Simulation summary

| compound | space group | theory | Im ε_inter at ħω = 0.5 eV | Im ε_inter at ħω = 0.75 eV | Im ε_inter at ħω = 1 eV | Im ε_inter at ħω = 1.25 eV | Im ε_inter at ħω = 1.5 eV | Im ε_inter at ħω = 2 eV |
|---|---|---|---|---|---|---|---|---|
| La8RuCu2 | C2/m | r2SCAN meta-GGA | 96 | 65 | 52 | 42 | 32 | 22 |